Simulation summary

Compound & Symmetry & Functional & Remark & Result \\
\hline
Ga2Al2N3As & Pmm2 & SevenNet-l3i5 (machine-learned potential) & doubtful: it relaxed to a cell whose proportions differ from the given one's by over 8% & volume of the unit cell 107.9 Å³; number of atoms in the cell 8 \\
SbTe & Fm-3m & r2SCAN & - & unit cell volume 249.9 Å³; number of formula units Z 4 \\
indium(I) bromide & Pm-3m & PBEsol & - & volume of the conventional unit cell 58.29 Å³; number of formula units Z 1 \\
SrYPb4 & I-4m2 & optB88-vdW & doubtful: it relaxed to a cell whose proportions differ from the given one's by over 8% & unit cell volume (12 atoms) 422.3 Å³ \\
SrCaPt2Ga & Imm2 & PET-MAD-S 1.6 (machine-learned potential) & - & unit-cell volume (10 atoms) 224.6 Å³; volume per atom 22.46 Å³ \\
Ca8Pd6CuAg & Fmm2 & r2SCAN & - & cell volume V (64 atoms) 1523 Å³; volume per atom 23.80 Å³ \\
Ba2CrF6 & P4/mbm & r2SCAN & - & unit-cell volume (Z = 2) 358.9 Å³ \\
Ti3Pt2Cu2Al & Pmm2 & PBEsol & - & unit cell volume 117.2 Å³; number of formula units Z 1 \\
Pt2CuAl & P4/mmm & PBEsol & - & unit cell volume 54.44 Å³; number of formula units Z 1; volume per atom 13.61 Å³ \\
GaSF & P3m1 & rVV10 & - & cell volume V (Z = 1) 58.97 Å³; volume per atom 19.66 Å³ \\
NiAsS & Pmn21 & LDA & - & cell volume V 89.51 Å³; number of formula units Z 2; volume per atom 14.92 Å³ \\
magnesium germanium arsenide & P212121 & r²SCAN+rVV10 & - & volume of the unit cell (Z = 4) 408.8 Å³ \\